Calculated properties

With r2SCAN+rVV10, we obtain for a (112) slab of CdZnBr4 (I4_1cd, no. 110) a surface energy σ of 0.24 J m-2.
Calculations on the (010) surface of Au2GaTe3 (Cc) (13.1 Å film) with PET-OMAD-S (machine-learned potential) yield a surface energy σ of 0.26 J m-2.
With r2SCAN+U, we obtain for a (10-10) slab of SrCaVF6 (P-31c, no. 163) (outermost layer VF2 (out of CaVF2), subsurface 2 F, Ca (out of CaVF2) and 2 F) a surface energy σ of 0.88 J m-2.
With r²SCAN, we obtain for a (10-15) slab of WMoRe4C4 (P-6m2, no. 187) a surface energy σ of 3.89 J m-2.
Calculations on a (21-32) slab of Sn3Te2Se (P-3m1, no. 164) with r2SCAN+rVV10 yield a surface energy σ of 0.35 J m-2.
With r²SCAN, we obtain for a (001) slab of clinopyroxene CaMgGe2O6 (outermost layer 2 O, subsurface O) a surface energy σ of 1.24 J m-2.
Calculations on a (01-18) slab of InGaS2 (R3m, no. 160) with r²SCAN (remark: may be polar) yield a surface energy σ of 0.46 J m-2.
With r²SCAN, we obtain for a (20-25) slab of MgB9N (R-3m, no. 166) a surface energy σ of 3.10 J m-2.
Calculations on a (11-20) slab of Ag2Cu5 (R-3m, no. 166) (5.3 Å film) with DFT-LDA (remark: doubtful: it includes the strain energy of another functional's geometry) yield a surface energy σ of 1.58 J m-2.
With GGA-PBEsol, we obtain for a (101) slab of Ag3In8Ga (P422, no. 89) a surface energy σ of 0.62 J m-2.
With r2SCAN+rVV10, we obtain for a (010) slab of Sc2HfS4 (Cmmm, no. 65) a surface energy σ of 0.75 J m-2.
Calculations on a (11-20) slab of TiMo2 (P-3m1, no. 164) (8.8 Å film) with HSE03 (remark: doubtful: it includes the strain energy of another functional's geometry) yield a surface energy σ of 2.71 J m-2.
With r²SCAN, we obtain for the (110) surface of Zn4P6N12Te (I-43m) (ending in half a plane of P over 2 N) a surface energy σ of 2.90 J m-2.
With MACE-MPA-0 (machine-learned potential), we obtain for a (100) slab of Y5SiSe4 (I4/m, no. 87) (18.1 Å film) a surface energy σ of 0.86 J m-2.
Calculations on the (110) surface of Sc3Te4 (C2/m) (7.8 Å film) with MACE-MPA-0 (machine-learned potential) yield a surface energy σ of 0.51 J m-2.
Calculations on a (11-20) slab of CdGa4Sb4S (R3m, no. 160) (6.4 Å film) with GGA-PBEsol yield a surface energy σ of 0.53 J m-2.
Calculations on the (110) surface of PtGaTaO6 (P42nm) (ending in 3 O over Pt2Ga2Ta2O6) with r²SCAN yield a surface energy σ of 1.38 J m-2.
With r²SCAN, we obtain for a (010) slab of La2S3 (C2/m, no. 12) (12.6 Å film) a surface energy σ of 0.44 J m-2.
Calculations on the (100) surface of ZrAsS (Immm) (8.9 Å film) with DFT-LDA (remark: doubtful: it includes the strain energy of another functional's geometry) yield a surface energy σ of 1.39 J m-2.
With r2SCAN+rVV10, we obtain for a (10-12) slab of NaSnP (P6_3mc, no. 186) (remark: may be polar) a surface energy σ of 0.76 J m-2.
With HSE12, we obtain for a (110) slab of Nb4Mo3Cr (P4/mmm, no. 123) (9.0 Å film) (remark: doubtful: it includes the strain energy of another functional's geometry) a surface energy σ of 2.88 J m-2.
With r²SCAN, we obtain for a (114) slab of Fe5B3 (I4/mcm, no. 140) a surface energy σ of 2.72 J m-2.
Calculations on a (100) slab of Heusler TbAg2In (outermost layer half a plane of Ag, subsurface TbIn) with r²SCAN yield a surface energy σ of 1.23 J m-2.
Calculations on a (110) slab of RbBaSb (Pnma, no. 62) with r²SCAN yield a surface energy σ of 0.29 J m-2.